* CdSiAsP in I212121, on the lattice of ZnSiAsP: GGA-PBEsol calculated lowest direct bandgap 1.235 eV